compound  symmetry  method  remark  result
TiRh4Al3  I4/mmm  r2SCAN+SOC  -  unit cell volume (Z = 2) 218.1 Å³
RbLuO2  P63/mmc  r²SCAN  -  conventional cell volume 129.6 Å³; number of atoms in the cell 8; volume per atom 16.20 Å³
Rb2LiTiF6  Immm  r2SCAN+U  -  cell volume V (20 atoms) 281.0 Å³; volume per atom 14.05 Å³
C12H12F4I2N2  P-1  r2SCAN+rVV10  -  cell volume V 732.2 Å³; number of formula units Z 2
SnBiSe3  R-3  HSE06+D3(BJ)  -  unit cell volume (hexagonal axes, 30 atoms) 828.3 Å³
HgAu2Se2  C2/m  optB86b-vdW  -  unit cell volume (10 atoms) 262.2 Å³
Sr2Pb2CuFeO6  Pnc2  r2SCAN+U  -  volume of the unit cell 372.7 Å³; number of formula units Z 2
Na2YAsO4  P2/m  GGA-PBEsol  -  cell volume V 103.0 Å³; number of atoms in the cell 8
K2Co2PdSe4  Fmmm  r²SCAN  -  unit cell volume 875.2 Å³; number of atoms in the cell 36; volume per atom 24.31 Å³
Mn2In2Ge  P-3m1  r²SCAN  -  conventional cell volume (Z = 1) 97.55 Å³; volume per atom 19.51 Å³
Nb2MoZn6  P63/mmc  r²SCAN  -  cell volume (36 atoms) 516.6 Å³; volume per atom 14.35 Å³
Li2Br3  R-3c  PET-OMat-S (machine-learned potential)  -  unit-cell volume (hexagonal axes, 30 atoms) 722.1 Å³
Ca2CoCuO4  Cmmm  GGA-PBEsol  -  cell volume V (16 atoms) 186.6 Å³; volume per atom 11.66 Å³
TlCa2IrO6  C2/m  r²SCAN  -  volume of the conventional unit cell (20 atoms) 251.8 Å³
AuCuS  Cmcm  PET-OMAD-S (machine-learned potential)  -  cell volume V 213.8 Å³; number of atoms in the cell 12
MgCo2F6  P-31m  CHGNet 0.3.0 (machine-learned potential)  doubtful: it relaxed to a cell whose proportions differ from the given one's by over 8%  unit-cell volume 105.3 Å³; number of atoms in the cell 9
AgGa4AlTe8  P-42m  SevenNet-l3i5+D3(BJ) (machine-learned potential)  -  unit cell volume (Z = 1) 423.7 Å³
CsTlCu2BrCl3  P1  r²SCAN  -  unit cell volume (8 atoms) 255.9 Å³
zinc-blende GaP  F-43m  SCAN  -  volume of the conventional unit cell (8 atoms) 162.2 Å³
Pt3Ag5Ga  P-3m1  r²SCAN  -  unit cell volume (18 atoms) 304.4 Å³
Ag8Mg3Ga4WF28  P1  HSEsol  -  volume of the unit cell (44 atoms) 568.0 Å³; volume per atom 12.91 Å³
TiZn2  P63/mmc  PET-OMat-S (machine-learned potential)  -  cell volume V (12 atoms) 182.4 Å³
USnTe  P4/nmm  GGA-PBEsol  -  conventional cell volume 155.8 Å³; number of formula units Z 2; volume per atom 25.97 Å³
LuCuSe2  P21/c  r2SCAN+D4  -  unit cell volume (16 atoms) 321.4 Å³
UP2O6F2  P-3m1  r2SCAN+rVV10  -  unit-cell volume (11 atoms) 150.6 Å³
Lu3O  P6322  HSE  -  conventional cell volume (8 atoms) 173.9 Å³; volume per atom 21.74 Å³
In5As3S3  Pmm2  r2SCAN+rVV10  -  cell volume 308.3 Å³; number of atoms in the cell 11
Sr4Co5Pd3Sn2Ge6  Fmm2  GGA-PBEsol  -  cell volume V 1466 Å³; number of formula units Z 4; volume per atom 18.32 Å³
Ba2N2Cl  C2/c  r²SCAN  -  unit cell volume 472.3 Å³; number of atoms in the cell 20; volume per atom 23.62 Å³
Ca4GeTeSe4  I4/m  GGA-PBEsol  -  unit cell volume 516.2 Å³; number of formula units Z 2; volume per atom 25.81 Å³
marcasite-type RuSb2  Pnnm  GGA-PBE  -  conventional cell volume 134.1 Å³; number of formula units Z 2; volume per atom 22.35 Å³
plumbous fluoride  P-3m1  GGA-PBE  -  conventional cell volume 96.24 Å³; number of formula units Z 2